Calculated properties

| formula | space group | system | method | result |
|---|---|---|---|---|
| Ta3V2B6 | Cmmm | - | r2SCAN | calculated band-gap energy (incl. SOC) 0.00 eV |
| BaNiNpSe₃ | Cmcm | - | r2SCAN+rVV10 | calculated band-gap energy (incl. SOC) 0.00 eV |
| Ru5PtGa6 | Immm | - | r2SCAN | calculated band-gap energy (incl. SOC) 0.00 eV |
| TiWN2 | P4/mmm | - | HSE06 | calculated band-gap energy (incl. SOC) 0.00 eV |
| MnRh₂IrO₈ | Cmmm | - | r2SCAN+U | calculated band-gap energy (incl. SOC) 0.00 eV |
| Ge₀.₁₀₇Sn₀.₈₉₃S | Pnma | random alloy | HSE06 | calculated band-gap energy (incl. SOC) 1.22 eV; calculated min. direct gap 1.57 eV; calculated Eg bowing factor 0.13 eV |
| Ba₄Zr₃TiO₁₂ | I4mm | - | HSE06 | calculated band-gap energy (incl. SOC) 4.14 eV |
| Pd2Au3In2 | C2/m | - | r2SCAN | calculated band-gap energy (incl. SOC) 0.00 eV |
| Au3Sn4 | C2/m | - | r2SCAN | calculated band-gap energy (incl. SOC) 0.00 eV |
| SrAu2Sn2 | C2/m | - | r2SCAN | calculated band-gap energy (incl. SOC) 0.00 eV |
| Ba5Ag2AuO | Cmc21 | - | r2SCAN | calculated band-gap energy (incl. SOC) 0.00 eV |
| Sn₃SeS₂ | C2/c | - | HSE06 | calculated band-gap energy (incl. SOC) 0.12 eV |
| AgCuZnSiS4 | Pc | random alloy | HSE06 | calculated band-gap energy (incl. SOC) 2.92 eV; calculated Eg bowing factor 0.53 eV |
| SrGa₃AlO₇ | C2/c | random alloy | HSE06 | calculated band-gap energy (incl. SOC) 4.62 eV; calculated Eg bowing factor 0.19 eV |
| TlNiUTe₃ | Cmcm | - | r2SCAN+rVV10 | calculated band-gap energy (incl. SOC) 0.00 eV |
| Cm₂S₃ | Pnma | - | r2SCAN | calculated band-gap energy (incl. SOC) 0.83 eV |